Task: estimate the HSE result for a gallium vacancy (V<sub>Ga</sub>) in Ga<sub>2</sub>GeO<sub>5</sub> (Cmcm).
Answer: charge-state transition level (3+/0) referenced to the VBM 1.60 eV and charge-state transition level (3+/0) under the CBM 2.95 eV

Q: What does HSE give for a lanthanum substitutional on mercury (La<sub>Hg</sub>) in CsLiHgS<sub>2</sub> (Cmme)?
A: The charge-state transition level (+/−) referenced to the VBM is 2.30 eV and the charge-state transition level (+/−) under the CBM is 1.19 eV.

Task: estimate the r2SCAN with HSE06 band edges result for a tantalum antisite on the strontium site (Ta<sub>Sr</sub>) in Sr<sub>4</sub>Ta<sub>2</sub>O<sub>9</sub> (P6<sub>3</sub>/m) (site 2b at 0 0 0) (remark: From another starting structure this defect rearranged the whole cell, so a lower form exists, its energies are upper limits, and its levels may be wrong).
Answer: charge-state transition level (0/−) referenced to the VBM 4.98 eV, charge-state transition level (0/−) under the CBM 0.91 eV and charge-state transition level (−/3−) referenced to the VBM 5.46 eV

Q: What does r2SCAN with HSE06 band edges give for a sulfur substitutional on oxygen (S<sub>O</sub>) in quartz-type GaPO<sub>4</sub> (site 6c at 0.13 0.73 0.8)?
A: The charge-state transition level (2+/+) referenced to the VBM is 0.55 eV, the charge-state transition level (2+/+) under the CBM is 6.13 eV, the charge-state transition level (+/0) referenced to the VBM is 1.64 eV and the charge-state transition level (+/0) under the CBM is 5.05 eV.